We ran r2SCAN on Ca8PtN4 (F-43m) and found that its isochoric heat capacity (50 K) is 62 J/(mol K), its isochoric heat capacity (100 K) is 153 J/(mol K), its isochoric heat capacity (200 K) is 252 J/(mol K), its isochoric heat capacity (298 K) is 287 J/(mol K), its isochoric heat capacity (600 K) is 315 J/(mol K) and its isochoric heat capacity (1000 K) is 321 J/(mol K).

We ran r2SCAN on LaSF (P4/nmm) and found that its isochoric heat capacity (50 K) is 15.3 J/(mol K), its isochoric heat capacity (100 K) is 40.5 J/(mol K), its isochoric heat capacity (200 K) is 62.4 J/(mol K), its isochoric heat capacity (298 K) is 68.7 J/(mol K), its isochoric heat capacity (600 K) is 73.2 J/(mol K) and its isochoric heat capacity (1000 K) is 74.4 J/(mol K).